First-principles data

crystal, symmetry, theory, remark, result
orthorhombic O2PdZn, "Pmna, #53", DFT (PBE), -, cell volume V 100.6 Å³; number of formula units Z 2; volume per atom 12.58 Å³
rhombohedral Hg6MgTe7, "R3m, #160", r2SCAN meta-GGA, -, cell volume V (hexagonal axes) 1481 Å³; number of formula units Z 3
trigonal AlLaO6W, "P312, #149", DFT (PBEsol), -, cell volume V (Z = 1) 114.1 Å³
orthorhombic manganese metagermanate, "Pmma, #51", rVV10, not the ground state, cell volume V 125.8 Å³; number of atoms in the cell 10
δ′-Al3Li, -, BEEF-vdW, -, cell volume V (4 atoms) 64.44 Å³; volume per atom 16.11 Å³
orthorhombic HfO4Ti, "Cmmm, #65", DFT (PBEsol), -, cell volume V (12 atoms) 136.1 Å³; volume per atom 11.34 Å³
tetragonal CdSc2Te4, "I-4, #82", DFT-LDA, -, cell volume V 468.7 Å³; number of formula units Z 2
cubic PbSe4Sn3, "Pm-3m, #221", r2SCAN+SOC, -, cell volume V 220.5 Å³; number of atoms in the cell 8
monoclinic N2Ti5, "C2/c, #15", r2SCAN meta-GGA, -, cell volume V (Z = 4) 367.4 Å³
rhombohedral Si7Sn3, "R3m, #160", r2SCAN meta-GGA, -, cell volume V (hexagonal axes) 727.3 Å³; number of formula units Z 3; volume per atom 24.24 Å³
trigonal HgMgS2, "P3m1, #156", DFT (PBEsol), -, cell volume V 191.6 Å³; number of atoms in the cell 8
Hf2Ti3ZrN6, P-3m1, r2SCAN meta-GGA, -, cell volume V 128.0 Å³; number of formula units Z 1